First-principles data

When Cr$_{3}$V$_{4}$ (space group #8) is calculated with DFT (r2SCAN), the net magnetic moment is 0.0 μB per atom.